Computed values

We ran r2SCAN+rVV10 on STeTi (No. 12) and found that its energy above the hull (EAH) is 52 meV per atom, its atomization energy per atom is 4.65 eV atom⁻¹, its DOS at E_F is 0.27 per eV per atom, its band-structure Sommerfeld coefficient γ_band is 1.89 mJ/(mol K²), its density ρ is 4.69 g/cc and its ΔH_f (incl. SOC) is -1.150 eV atom⁻¹.
We ran PBEsol+DMFT on Co3GaSe8V (No. 160) and found that its Sommerfeld parameter γ is 20.40 mJ/(mol K²).
We ran r²SCAN on CoMnV6 (No. 123) and found that its energy above the hull (EAH) is 51 meV per atom, its atomization energy per atom is 4.58 eV atom⁻¹, its DOS at E_F is 0.58 per eV per atom, its band-structure Sommerfeld coefficient γ_band is 10.88 mJ/(mol K²) and its density ρ is 6.97 g/cc.
When strontium digermanide (SrGe2) (No. 141) is calculated with r2SCAN, harmonic, at constant volume, the harmonic heat capacity C_V at 298 K (r2SCAN) is 72.3 J/(mol K).